Sr₂TiNbO₆ in No. 87 by r2SCAN → cell volume (Z = 2) 251.1 Å³
Ga4AlSb5 in Imm2 by PET-OMat-S (machine-learned potential) → cell volume (20 atoms) 601.2 Å³, volume per atom 30.06 Å³
Na₃CrF₅ in No. 8 by r²SCAN+U → cell volume 237.2 Å³, number of formula units Z 2, volume per atom 13.18 Å³
B3 aluminum arsenide by GFN1-xTB (tight binding) → cell volume (Z = 4) 173.5 Å³, volume per atom 21.69 Å³